DFT results

gasparite-(La) (lanthanum orthoarsenate) by r²SCAN → number of 5d electrons per lanthanum atom in filled states 1.0, barycentre of the filled part of the La 5d band referenced to the valence band edge E$_{v}$ -2.55 eV, number of 4f electrons per lanthanum atom in filled states 0.2, barycentre of the filled part of the La 4f band referenced to the valence band edge E$_{v}$ -1.57 eV, number of 4s electrons per arsenic atom in filled states 0.5, barycentre of the filled part of the As 4s band referenced to the valence band edge E$_{v}$ -7.59 eV
C$_{15}$H$_{15}$NO$_{4}$ (space group P$\bar{1}$) by r2SCAN+rVV10 → number of 2p electrons per carbon atom in filled states 2.7, barycentre of the filled part of the C 2p band referenced to the valence band edge E$_{v}$ -5.23 eV, number of 1s electrons per hydrogen atom in filled states 0.6, barycentre of the filled part of the H 1s band referenced to the valence band edge E$_{v}$ -5.95 eV, number of 2p electrons per oxygen atom in filled states 4.6, barycentre of the filled part of the O 2p band referenced to the valence band edge E$_{v}$ -4.56 eV